DFT results

Sr<sub>4</sub>N<sub>2</sub>Se (Cmcm, #63), at 300 K
functional: r²SCAN
lattice contribution to the thermal conductivity along a within one grain of size 100 nm: 1.7 W m⁻¹ K⁻¹
single-grain lattice thermal conductivity κ<sub>l</sub> (b axis, 100 nm grain): 0.80 W m⁻¹ K⁻¹
lattice thermal conductivity κ<sub>L</sub> of an individual 100 nm crystallite along the c axis: 1.1 W m⁻¹ K⁻¹